Computed values

Within r2SCAN shifted to the HSE06 gap, hexagonal SrY₄Si₃O₁₃ [P6₃, hexagonal] is found to have a direct optical absorption onset E_onset at 1 μm⁻¹ of 6.99 eV, a calculated E_onset − Eg of 0.49 eV, a direct optical absorption onset E_onset at 10 μm⁻¹ of 7.37 eV, an absorption coefficient at 589 nm from direct transitions of 0.00 per μm and an ideal solar cell efficiency η (thickness L = 0.5 μm, direct absorption) of 0.0 %.